## Nb$_{6}$PdRh (I4/mmm)
DFT-r2SCAN results
ΔH$_{f}$: -0.17 eV atom⁻¹

## Li2Ba6AgRe3N12 (P21/m)
DFT-r2SCAN results
ΔH$_{f}$: -0.90 eV atom⁻¹

## N$_{2}$OScTa (Ima2)
optB86b-vdW results
remark: doubtful: it includes the strain energy of another functional's geometry
ΔH$_{f}$: -2.03 eV atom⁻¹

## BrI$_{5}$K$_{2}$LiSc (Cm)
DFT (LDA) results
remark: doubtful: it includes the strain energy of another functional's geometry
ΔH$_{f}$: -1.69 eV atom⁻¹

## IORb$_{3}$ (P6$_{3}$/mmc)
r²SCAN+rVV10 results
ΔH$_{f}$: -1.39 eV atom⁻¹

## CdMg$_{4}$O$_{6}$Zn (C2/m)
SevenNet-l3i5 (machine-learned potential) results
ΔH$_{f}$: -2.15 eV atom⁻¹

## F$_{8}$Sn$_{2}$W (C2/m)
r²SCAN+U+rVV10 results
ΔH$_{f}$: -2.53 eV atom⁻¹

## Bi$_{4}$C$_{6}$Cs$_{2}$Ta$_{2}$Zr$_{7}$ (P-1)
DFT-r2SCAN results
ΔH$_{f}$: -0.74 eV atom⁻¹

## Cu$_{2}$Ir (P-62m)
DFT-PBEsol results
ΔH$_{f}$: 0.26 eV atom⁻¹

## PtV2Se6 (C2/m), sheet, 1 layer
rVV10 results
ΔH$_{f}$: -0.40 eV atom⁻¹

## Ag$_{2}$WO$_{4}$ (silver tungstate) (Pnn2)
r²SCAN0 results
ΔH$_{f}$: -1.39 eV atom⁻¹
experiment: Ag2WO4 (phase not stated): formation enthalpy -221.2 kcal/mol, or -1.37 eV/atom (298 K)

## AgMgNaO$_{4}$Sn (P2$_{1}$/c)
r²SCAN+rVV10 results
ΔH$_{f}$: -1.91 eV atom⁻¹

## MnFe2SiGe (Pmm2)
DFT-PBEsol results
ΔH$_{f}$: -0.25 eV atom⁻¹

## Cs$_{2}$Hg$_{2}$MgTe$_{4}$ (I222)
r²SCAN+rVV10 results
ΔH$_{f}$: -0.82 eV atom⁻¹

## AlCuFe (P4/nmm)
optB88-vdW results
remark: doubtful: it includes the strain energy of another functional's geometry
ΔH$_{f}$: -0.22 eV atom⁻¹

## MoRhV$_{6}$ (Cmmm)
DFT-r2SCAN results
ΔH$_{f}$: -0.23 eV atom⁻¹